DFT results

| Formula | Space group | Case | Theory | Remark | Result |
|---|---|---|---|---|---|
| BiNiTe | Pmn21 | - | DFT (r2SCAN) | - | calculated E_gap with SO coupling 0.00 eV |
| Sr2Zn3InSn4 | No. 115 | - | DFT (r2SCAN) | - | absorptive part of the interband relative permittivity at 3 eV 20; absorptive part of the interband relative permittivity at 5 eV 4.5 |
| PdNiCuGa | No. 119 | - | MACE-MPA-0 (machine-learned potential) | without LO-TO splitting | highest-frequency Γ mode without LO–TO splitting 215 1/cm |
| Zn3TeS2 | No. 9 | - | DFT (r2SCAN) | - | max. phonon frequency 330 1/cm; highest long-wavelength LO phonon frequency ω_LO 330 1/cm; phonon band center 181 1/cm; Θ_D from the first moment of the phonon DOS 346 K; widest phononic band gap 57 1/cm; zero-point energy 33.6 meV atom⁻¹ |
| BaVSeS2 | Amm2 | - | hybrid DFT (HSE06) | - | calculated band gap 0.0 eV |
| Lu3Co11B4 | No. 191 | - | DFT (r2SCAN) | - | TDDFT absorption depth at 30.4 nm 10.9 nm; TDDFT absorption depth at 58.4 nm 9.0 nm; TDDFT reflectance at 30.4 nm 2.32 %; TDDFT reflectance at 58.4 nm 10.1 % |
| Ta2VSe6 | C2/m | - | r2SCAN+rVV10 | - | electric field gradient V_zz at Ta -14.1 ×10²¹ V/m²; quadrupole asymmetry parameter for tantalum 0.27; Ta quadrupolar coupling magnitude 1078 MHz; highest nuclear quadrupole resonance frequency of tantalum 229 MHz; electric field gradient V_zz at V -2.43 ×10²¹ V/m²; quadrupole asymmetry parameter for vanadium 0.60 |
| Ba2NiPaO6 | No. 225 | - | r2SCAN+U | - | μ_Ni 1.37 Bohr magnetons; μ_O -0.07 Bohr magnetons |
| Cu2GeSe4 | I-42m | - | DFT (r2SCAN) | - | average Bader volume of Cu 14.3 Å3; average Bader volume of Ge 16.0 Å3; average Bader volume of Se 28.3 Å3 |
| Rh6PdPt2 | P42/mnm | - | DFT (r2SCAN) | - | mean atoms-in-molecules (AIM) charge on Rh 0.10 e; mean atoms-in-molecules (AIM) charge on Pd -0.01 e; mean atoms-in-molecules (AIM) charge on Pt -0.30 e |
| TiZn4 | No. 74 | - | r2SCAN+rVV10 | - | V/N 14 Å³/atom |
| LaAu2AgAl2 | P-3m1 | (11-20) surface, 11.0 Å film | rev-vdW-DF2 | - | workfunction 4.2 eV |
| Sc2MgPd2 | P4/mbm | - | DFT (r2SCAN) | - | bulk modulus B_0 95 GPa |
| DyPtSb | No. 216 | - | DFT (r2SCAN) | - | E_form -1.4 eV atom⁻¹ |
| CuZnW2O8 | No. 1 | - | DFT (r2SCAN) | - | magnitude of the spin contribution to the copper magnetic moment in the presence of SOC 0.69 Bohr magnetons |
| RbAuCl2 | No. 166 | - | r2SCAN+rVV10 | - | E_above_hull 136 meV atom⁻¹; cohesive energy 3.04 eV atom⁻¹; theoretical density 3.56 g/cm^3; SOC-corrected formation energy -1.204 eV atom⁻¹ |